First-principles data

HSE06 + SOC gives electrons in BiZnInS4 (Imma) a Seebeck coefficient at 600 K (doping 1e+18 per cm³) of -410 μV/K, a Seebeck coefficient at 600 K (doping 1e+19 per cm³) of -221 μV/K and a Seebeck coefficient at 600 K (doping 1e+20 per cm³) of -90 μV/K. hybrid DFT (HSE06) predicts that monoclinic Bi1 Lu1 O3 (C2/c, #15) has a calculated least direct gap of 4.25 eV, a calculated band gap with spin-orbit coupling of 3.88 eV and a calculated least direct gap with spin-orbit coupling of 4.01 eV. BEEF-vdW gives tetragonal Hf1 Sn2 (I4/mmm, #139) (remark: doubtful: it includes the strain energy of another functional's geometry) a formation energy of -0.10 eV per atom. DFT (r2SCAN) predicts that hexagonal In3 Ni2 Y3 (P-62m, #189) has a mean Bader charge (Y) of 1.56 e, a mean Bader charge (Ni) of -1.27 e and a mean Bader charge (In) of -0.71 e. r2SCAN with HSE06 band edges gives carbon on the nitrogen site in monoclinic Al7 In1 N8 (Cm, #8) (Wyckoff 2a, (x, y, z) = (0.28, 0, 0.67), μi fixed by the compound's decomposition products) a formation energy with Fermi level in mid gap of 3.95 eV. DFT (r2SCAN) predicts that orthorhombic In1 La1 O3 (Imma, #74) has a mean Bader basin volume (La) of 18.9 Å³, a mean Bader basin volume (In) of 11.2 Å³ and a mean Bader basin volume (O) of 13.5 Å³. DFT (r2SCAN) predicts that rhombohedral Ga1 Se8 Ti3 V1 (R3m, #160) has a states at the Fermi level of 0.19 per eV per atom. DFT (PBEsol) gives tetragonal Al3 Mn1 Rh2 (P4/mmm, #123) (remark: without LO-TO splitting) a highest zone-center phonon of 408 cm⁻¹.